First-principles data

* Ag1 Cu1 Si1 Te4 Zn1 [I-4]: r²SCAN with spin–orbit coupling (remark: The undoped crystal's own electrons and holes change the coefficient by 10 μV/K or more up to 10¹⁹ per cm³ at 600 K and up to 10¹⁹ at 900 K, and the second set's often at heavier doping and lower temperature too. Those values, of which some even have their sign reversed, hang on the gap, and on giving electrons and holes the same relaxation time. r2SCAN usually makes a gap too narrow. HSE06 gives these bands a gap of 0.79 eV) a-axis electrical conductivity per relaxation time σ/τ of the undoped material at 300 K 0.0020 ×10¹⁸ per Ω m s, a-axis electrical conductivity per relaxation time σ/τ of the undoped material at 600 K 0.15 ×10¹⁸ per Ω m s, a-axis electrical conductivity per relaxation time σ/τ of the undoped material at 900 K 0.89 ×10¹⁸ per Ω m s, σ<sub>c</sub>/τ (undoped, 300 K) 0.0015 ×10¹⁸ per Ω m s, σ<sub>c</sub>/τ (undoped, 600 K) 0.12 ×10¹⁸ per Ω m s, σ<sub>c</sub>/τ (undoped, 900 K) 0.67 ×10¹⁸ per Ω m s
* Bi2InS4F [C2/m]: r²SCAN with spin–orbit coupling 900 K conductivity-to-relaxation-time ratio (undoped) 0.00025 ×10¹⁸ per Ω m s
* Se2 Tb1 Tl1 [R-3m]: r²SCAN with spin–orbit coupling 900 K conductivity-to-relaxation-time ratio (undoped) 0.0018 ×10¹⁸ per Ω m s
* Bi2 Sn2 Te5 [P-3m1]: r²SCAN with spin–orbit coupling (remark: The undoped crystal's own electrons and holes change the coefficient by 10 μV/K or more up to 10¹⁹ per cm³ at 300 K, up to 10²⁰ at 600 K and up to 10²⁰ at 900 K, and the second set's often at heavier doping and lower temperature too. Those values hang on the overlap, and on giving electrons and holes the same relaxation time. r2SCAN can close a real gap. HSE06 gives these bands no gap) 300 K conductivity-to-relaxation-time ratio (undoped) 3.5 ×10¹⁸ per Ω m s, 600 K conductivity-to-relaxation-time ratio (undoped) 7.9 ×10¹⁸ per Ω m s, 900 K conductivity-to-relaxation-time ratio (undoped) 12 ×10¹⁸ per Ω m s
* Cd1 Cu2 S1 Sn1 Te3 [Cm]: r²SCAN with spin–orbit coupling (remark: The undoped crystal's own electrons and holes change the coefficient by 10 μV/K or more up to 10¹⁸ per cm³ at 300 K, up to 10¹⁹ at 600 K and up to 10²⁰ at 900 K, and the second set's often at heavier doping and lower temperature too. Those values, of which some even have their sign reversed, hang on the gap, and on giving electrons and holes the same relaxation time. r2SCAN usually makes a gap too narrow. HSE06 gives these bands a gap of 0.62 eV) undoped σ/τ along the least conducting axis at 300 K 0.085 ×10¹⁸ per Ω m s, undoped σ/τ along the least conducting axis at 600 K 0.81 ×10¹⁸ per Ω m s, undoped σ/τ along the least conducting axis at 900 K 2.3 ×10¹⁸ per Ω m s
* Bi3 In1 S6 [Cmc2<sub>1</sub>]: HSE06 with spin–orbit coupling 900 K conductivity-to-relaxation-time ratio (undoped) 0.0018 ×10¹⁸ per Ω m s
* ZnSnP<sub>2</sub> (zinc tin phosphide) [P-4m2]: r²SCAN with spin–orbit coupling (remark: The undoped crystal's own electrons and holes change the coefficient by 10 μV/K or more up to 10¹⁸ per cm³ at 900 K, and the second set's often at heavier doping and lower temperature too. Those values hang on the gap, and on giving electrons and holes the same relaxation time. r2SCAN usually makes a gap too narrow. HSE06 gives these bands a gap of 1.27 eV) 600 K conductivity-to-relaxation-time ratio (undoped) 0.0017 ×10¹⁸ per Ω m s, 900 K conductivity-to-relaxation-time ratio (undoped) 0.051 ×10¹⁸ per Ω m s
* Ca5Al2Sb6 [Pbam]: HSE06 with spin–orbit coupling a-axis electrical conductivity per relaxation time σ/τ of the undoped material at 300 K 1.4e-05 ×10¹⁸ per Ω m s, a-axis electrical conductivity per relaxation time σ/τ of the undoped material at 600 K 0.0069 ×10¹⁸ per Ω m s, a-axis electrical conductivity per relaxation time σ/τ of the undoped material at 900 K 0.068 ×10¹⁸ per Ω m s, ratio of b-axis electrical conductivity to relaxation time at 300 K without doping 7.6e-05 ×10¹⁸ per Ω m s, ratio of b-axis electrical conductivity to relaxation time at 600 K without doping 0.038 ×10¹⁸ per Ω m s, ratio of b-axis electrical conductivity to relaxation time at 900 K without doping 0.33 ×10¹⁸ per Ω m s
* In1 Si1 Te1 [R-3m]: r²SCAN with spin–orbit coupling (remark: The undoped crystal's own electrons and holes change the coefficient by 10 μV/K or more up to 10¹⁸ per cm³ at 600 K and up to 10¹⁹ at 900 K, and the second set's often at heavier doping and lower temperature too. Those values, of which some even have their sign reversed, hang on the gap, and on giving electrons and holes the same relaxation time. r2SCAN usually makes a gap too narrow. HSE06 gives these bands a gap of 0.78 eV) a-axis electrical conductivity per relaxation time σ/τ of the undoped material at 300 K 9.4e-05 ×10¹⁸ per Ω m s, a-axis electrical conductivity per relaxation time σ/τ of the undoped material at 600 K 0.036 ×10¹⁸ per Ω m s, a-axis electrical conductivity per relaxation time σ/τ of the undoped material at 900 K 0.36 ×10¹⁸ per Ω m s, σ<sub>c</sub>/τ (undoped, 300 K) 8.4e-05 ×10¹⁸ per Ω m s, σ<sub>c</sub>/τ (undoped, 600 K) 0.034 ×10¹⁸ per Ω m s, σ<sub>c</sub>/τ (undoped, 900 K) 0.35 ×10¹⁸ per Ω m s
* Hg2CdTe2S [Cmc21]: HSE06 with spin–orbit coupling a-axis electrical conductivity per relaxation time σ/τ of the undoped material at 300 K 0.00012 ×10¹⁸ per Ω m s, a-axis electrical conductivity per relaxation time σ/τ of the undoped material at 600 K 0.035 ×10¹⁸ per Ω m s, a-axis electrical conductivity per relaxation time σ/τ of the undoped material at 900 K 0.28 ×10¹⁸ per Ω m s, ratio of b-axis electrical conductivity to relaxation time at 300 K without doping 0.00011 ×10¹⁸ per Ω m s, ratio of b-axis electrical conductivity to relaxation time at 600 K without doping 0.032 ×10¹⁸ per Ω m s, ratio of b-axis electrical conductivity to relaxation time at 900 K without doping 0.26 ×10¹⁸ per Ω m s
* SrRh2Ga2 [Fddd]: HSE06 with spin–orbit coupling σ<sub>c</sub>/τ (undoped, 300 K) 2.3 ×10¹⁸ per Ω m s, σ<sub>c</sub>/τ (undoped, 600 K) 11 ×10¹⁸ per Ω m s, σ<sub>c</sub>/τ (undoped, 900 K) 28 ×10¹⁸ per Ω m s
* Cd1 In1 Sb1 Se1 [R3m]: HSE06 with spin–orbit coupling a-axis electrical conductivity per relaxation time σ/τ of the undoped material at 300 K 0.020 ×10¹⁸ per Ω m s, a-axis electrical conductivity per relaxation time σ/τ of the undoped material at 600 K 0.31 ×10¹⁸ per Ω m s, a-axis electrical conductivity per relaxation time σ/τ of the undoped material at 900 K 0.94 ×10¹⁸ per Ω m s, σ<sub>c</sub>/τ (undoped, 300 K) 0.010 ×10¹⁸ per Ω m s, σ<sub>c</sub>/τ (undoped, 600 K) 0.18 ×10¹⁸ per Ω m s, σ<sub>c</sub>/τ (undoped, 900 K) 0.64 ×10¹⁸ per Ω m s
* As1 Cu1 Mg1 [P4/nmm]: HSE06 with spin–orbit coupling a-axis electrical conductivity per relaxation time σ/τ of the undoped material at 300 K 0.077 ×10¹⁸ per Ω m s, a-axis electrical conductivity per relaxation time σ/τ of the undoped material at 600 K 1.2 ×10¹⁸ per Ω m s, a-axis electrical conductivity per relaxation time σ/τ of the undoped material at 900 K 4.0 ×10¹⁸ per Ω m s, σ<sub>c</sub>/τ (undoped, 300 K) 0.053 ×10¹⁸ per Ω m s, σ<sub>c</sub>/τ (undoped, 600 K) 0.92 ×10¹⁸ per Ω m s, σ<sub>c</sub>/τ (undoped, 900 K) 3.0 ×10¹⁸ per Ω m s
* Ga1 Ge1 S1 [R-3m]: HSE06 with spin–orbit coupling a-axis electrical conductivity per relaxation time σ/τ of the undoped material at 600 K 0.0063 ×10¹⁸ per Ω m s, a-axis electrical conductivity per relaxation time σ/τ of the undoped material at 900 K 0.090 ×10¹⁸ per Ω m s, σ<sub>c</sub>/τ (undoped, 600 K) 0.0028 ×10¹⁸ per Ω m s, σ<sub>c</sub>/τ (undoped, 900 K) 0.038 ×10¹⁸ per Ω m s
* Ag1 Ba1 Bi1 [P6<sub>3</sub>/mmc]: r²SCAN with spin–orbit coupling (remark: The undoped crystal's own electrons and holes change the coefficient by 10 μV/K or more up to 10¹⁹ per cm³ at 300 K, up to 10¹⁹ at 600 K and up to 10²⁰ at 900 K, and the second set's often at heavier doping and lower temperature too. Those values, of which some even have their sign reversed, hang on the overlap, and on giving electrons and holes the same relaxation time. r2SCAN can close a real gap) a-axis electrical conductivity per relaxation time σ/τ of the undoped material at 300 K 2.9 ×10¹⁸ per Ω m s, a-axis electrical conductivity per relaxation time σ/τ of the undoped material at 600 K 6.7 ×10¹⁸ per Ω m s, a-axis electrical conductivity per relaxation time σ/τ of the undoped material at 900 K 11 ×10¹⁸ per Ω m s, σ<sub>c</sub>/τ (undoped, 300 K) 0.71 ×10¹⁸ per Ω m s, σ<sub>c</sub>/τ (undoped, 600 K) 1.5 ×10¹⁸ per Ω m s, σ<sub>c</sub>/τ (undoped, 900 K) 2.5 ×10¹⁸ per Ω m s
* Al1 Ba3 Sb3 [Cmce]: r²SCAN with spin–orbit coupling (remark: The undoped crystal's own electrons and holes change the coefficient by 10 μV/K or more up to 10¹⁸ per cm³ at 600 K and up to 10¹⁹ at 900 K, and the second set's often at heavier doping and lower temperature too. Those values hang on the gap, and on giving electrons and holes the same relaxation time. r2SCAN usually makes a gap too narrow. HSE06 gives these bands a gap of 0.80 eV) σ<sub>c</sub>/τ (undoped, 300 K) 1.2e-05 ×10¹⁸ per Ω m s, σ<sub>c</sub>/τ (undoped, 600 K) 0.014 ×10¹⁸ per Ω m s, σ<sub>c</sub>/τ (undoped, 900 K) 0.18 ×10¹⁸ per Ω m s
* As2 Ba1 Mg1 Sr1 [Cmc2<sub>1</sub>]: HSE06 with spin–orbit coupling a-axis electrical conductivity per relaxation time σ/τ of the undoped material at 900 K 0.0012 ×10¹⁸ per Ω m s, ratio of b-axis electrical conductivity to relaxation time at 900 K without doping 0.00029 ×10¹⁸ per Ω m s, σ<sub>c</sub>/τ (undoped, 900 K) 0.00053 ×10¹⁸ per Ω m s
* Sr4Bi2O [P21/m]: HSE06 with spin–orbit coupling 300 K conductivity-to-relaxation-time ratio (undoped) 0.035 ×10¹⁸ per Ω m s, 600 K conductivity-to-relaxation-time ratio (undoped) 0.37 ×10¹⁸ per Ω m s, 900 K conductivity-to-relaxation-time ratio (undoped) 1.1 ×10¹⁸ per Ω m s
* eta-Ta<sub>2</sub>N<sub>3</sub> [Pnma]: r²SCAN with spin–orbit coupling (remark: The undoped crystal's own electrons and holes change the coefficient by 10 μV/K or more up to 10²¹ per cm³ at 300 K, up to 10²¹ at 600 K and up to 10²¹ at 900 K, and the second set's often at heavier doping and lower temperature too. Those values hang on the overlap, and on giving electrons and holes the same relaxation time. r2SCAN can close a real gap. HSE06 gives these bands no gap) a-axis electrical conductivity per relaxation time σ/τ of the undoped material at 300 K 110 ×10¹⁸ per Ω m s, a-axis electrical conductivity per relaxation time σ/τ of the undoped material at 600 K 110 ×10¹⁸ per Ω m s, a-axis electrical conductivity per relaxation time σ/τ of the undoped material at 900 K 110 ×10¹⁸ per Ω m s, ratio of b-axis electrical conductivity to relaxation time at 300 K without doping 230 ×10¹⁸ per Ω m s, ratio of b-axis electrical conductivity to relaxation time at 600 K without doping 220 ×10¹⁸ per Ω m s, ratio of b-axis electrical conductivity to relaxation time at 900 K without doping 220 ×10¹⁸ per Ω m s
* Cu2 Hg1 S2 Se2 Si1 [C2]: HSE06 with spin–orbit coupling undoped electrical conductivity over relaxation time along the best-conducting direction at 600 K 4.1e-05 ×10¹⁸ per Ω m s, undoped electrical conductivity over relaxation time along the best-conducting direction at 900 K 0.0040 ×10¹⁸ per Ω m s, undoped σ/τ along the second-best conducting axis at 600 K 3.7e-05 ×10¹⁸ per Ω m s, undoped σ/τ along the second-best conducting axis at 900 K 0.0039 ×10¹⁸ per Ω m s, undoped σ/τ along the least conducting axis at 600 K 2.6e-05 ×10¹⁸ per Ω m s, undoped σ/τ along the least conducting axis at 900 K 0.0027 ×10¹⁸ per Ω m s
* Ag2 Ba1 S3 Se1 Sn1 [P1]: HSE06 with spin–orbit coupling 600 K conductivity-to-relaxation-time ratio (undoped) 2.1e-05 ×10¹⁸ per Ω m s, 900 K conductivity-to-relaxation-time ratio (undoped) 0.0019 ×10¹⁸ per Ω m s
* Ag2 Mg1 Se4 Sn1 [I-42m]: HSE06 with spin–orbit coupling 600 K conductivity-to-relaxation-time ratio (undoped) 0.00028 ×10¹⁸ per Ω m s, 900 K conductivity-to-relaxation-time ratio (undoped) 0.013 ×10¹⁸ per Ω m s
* Cu2MoTe4 [I-42m]: r²SCAN with spin–orbit coupling (remark: The undoped crystal's own electrons and holes change the coefficient by 10 μV/K or more up to 10¹⁹ per cm³ at 600 K and up to 10²⁰ at 900 K, and the second set's often at heavier doping and lower temperature too. Those values hang on the gap, and on giving electrons and holes the same relaxation time. r2SCAN usually makes a gap too narrow. HSE06 gives these bands a gap of 0.71 eV) 300 K conductivity-to-relaxation-time ratio (undoped) 0.00071 ×10¹⁸ per Ω m s, 600 K conductivity-to-relaxation-time ratio (undoped) 0.13 ×10¹⁸ per Ω m s, 900 K conductivity-to-relaxation-time ratio (undoped) 0.96 ×10¹⁸ per Ω m s
* In2Te2S [Imm2]: r²SCAN with spin–orbit coupling 900 K conductivity-to-relaxation-time ratio (undoped) 0.0014 ×10¹⁸ per Ω m s